First-principles data

Crystal  Space group  Case  Functional  Theoretical bandgap energy [eV]
CoAg₇  Fm-3m, no. 225  on the lattice of CoPd7  HSE12  0.0